Simulation summary

## monoclinic Ge₄PtRh₂ (space group C2/m, no. 12)
r2SCAN results
ε_1 at 633 nm: 4.9
imaginary dielectric function ε_2(633 nm): 21

## tetragonal AgBa₂In (space group P4/mmm, no. 123)
r2SCAN results
ε_1 at 633 nm: -0.57
imaginary dielectric function ε_2(633 nm): 11

## hexagonal Ba₂Rh₁₂Si₇ (space group P6̄, no. 174)
r2SCAN results
ε_1 at 633 nm: -0.69
imaginary dielectric function ε_2(633 nm): 23

## orthorhombic Ga₁₃Mg₃ (space group Amm2, no. 38)
r2SCAN results
ε_1 at 633 nm: -52
imaginary dielectric function ε_2(633 nm): 23

## Y3NiCu3 (space group C2/m)
r2SCAN results
ε_1 at 633 nm: -8.3
imaginary dielectric function ε_2(633 nm): 16

## orthorhombic ordered Ga₀.₃₇₅Al₀.₆₂₅ (space group Cmmm, no. 65)
r2SCAN results
ε_1 at 633 nm: -64
imaginary dielectric function ε_2(633 nm): 24

## tetragonal Ir₄La₂Sb₃Sc (space group P4̄m2, no. 115)
r2SCAN results
ε_1 at 633 nm: 10
imaginary dielectric function ε_2(633 nm): 13

## monoclinic Bi₃Sb₂TeY₆ (space group C2/m, no. 12)
r2SCAN+rVV10 results
ε_1 at 633 nm: 11
imaginary dielectric function ε_2(633 nm): 11

## FeIrAl2 (space group P4/mmm)
r2SCAN results
ε_1 at 633 nm: -0.09
imaginary dielectric function ε_2(633 nm): 19

## Sr4As2N (space group I4/mmm)
r2SCAN+rVV10 results
ε_1 at 633 nm: 4.9
imaginary dielectric function ε_2(633 nm): 0.63

## rhombohedral B₃Rh₄ (space group R3̄m, no. 166)
r2SCAN results
ε_1 at 633 nm: 2.3
imaginary dielectric function ε_2(633 nm): 18

## tetragonal B₄PrRu₄ (space group I4₁/acd, no. 142)
r2SCAN results
ε_1 at 633 nm: 5.0
imaginary dielectric function ε_2(633 nm): 29

## ScNiRuSi2 (space group I-4m2)
r2SCAN results
ε_1 at 633 nm: -5.9
imaginary dielectric function ε_2(633 nm): 18

## orthorhombic Au₅IrSc₆ (space group Cmmm, no. 65)
r2SCAN results
ε_1 at 633 nm: -3.9
imaginary dielectric function ε_2(633 nm): 6.5

## cubic SbSiV₆ (space group Pm3̄, no. 200)
r2SCAN results
ε_1 at 633 nm: -3.1
imaginary dielectric function ε_2(633 nm): 33

## hexagonal Hf₂IrTa₃ (space group P6₃/mmc, no. 194)
r2SCAN results
ε_1 at 633 nm: -1.3
imaginary dielectric function ε_2(633 nm): 31